Simulation summary

compound & space group & functional & average linear CTE at 300 K [ppm/°C] & macroscopic Grüneisen parameter at 300 K & heat capacity C_p at 300 K [J/(mol K)] & S at 298.15 K [J/(mol K)] & measured \\
\hline
tetragonal Ag5PdSn2 & I4/mmm & r2SCAN meta-GGA & 22.80 & 3.074 & 210.08 & 372.72 & - \\
tetragonal Cu2AgVTe4 & P-42m & r2SCAN meta-GGA & 12.93 & 0.772 & 192.32 & 320.88 & - \\
Co3RhSi8 & Pm-3m & r2SCAN meta-GGA & 8.014 & 1.737 & 260.3 & 257.0 & - \\
monoclinic ordered CuGaSe1.5S0.5 & C2 & PET-OMAD-S (machine-learned potential) & 7.826 & 0.883 & 94.04 & 141.04 & - \\
trigonal Ru3ZrSi2 & P-3m1 & r2SCAN meta-GGA & 8.086 & 2.232 & 137.76 & 157.74 & - \\
cubic Mg4Cu4SnSb3 & P-43m & PET-OMAD-S (machine-learned potential) & 17.74 & 1.810 & 291.7 & 408.7 & - \\
In4BiN3 & P-43m & DFT (PBEsol) & 5.585 & 0.794 & 180.40 & 267.92 & - \\
orthorhombic ordered Ta0.5Nb0.5Ni3 & Cmmm & PET-OMAD-S (machine-learned potential) & 10.25 & 2.069 & 94.56 & 115.92 & - \\
B2 ScCu & Pm-3m & PET-OMAD-S (machine-learned potential) & 14.20 & 1.608 & 48.62 & 73.24 & - \\
cubic Pd3PtAl8 & Pm-3m & DFT (PBEsol) & 9.114 & 1.522 & 279.6 & 346.2 & - \\
Ba2SrSi6 & R-3 & PET-OMAD-S (machine-learned potential) & 8.209 & 0.792 & 205.47 & 280.80 & - \\
cubic Y3AlN & Pm-3m & DFT (PBEsol) & 7.808 & 1.246 & 114.75 & 147.20 & - \\
rock salt scandium mononitride (ScN) & Fm-3m & PET-OMAD-S (machine-learned potential) & 7.877 & 1.643 & 37.84 & 29.70 & linear thermal expansion coefficient 8.4 10⁻⁶/K (face-centred cubic, 293 to 1343 K), heat capacity 37 J/(mol K), standard entropy 29.7 J/(mol K) (298.15 K) \\
antiperovskite Sc3CSn & - & PET-OMAD-S (machine-learned potential) & 7.880 & 1.230 & 108.30 & 125.70 & - \\
zinc blende aluminium arsenide (AlAs) & - & DFT (PBEsol) & 3.811 & 0.518 & 44.22 & 55.48 & linear thermal expansion coefficient 5.2 10⁻⁶/K (300 K), Grüneisen parameter 0.66 (high-temperature value, thermal expansion), heat capacity 45.8 J/(mol K) (zincblende, single crystal), standard entropy 60.2 J/(mol K) (cubic, 298 K) \\
cubic La3Sn & Pm-3m & DFT (PBEsol) & 11.60 & 1.220 & 103.20 & 205.44 & - \\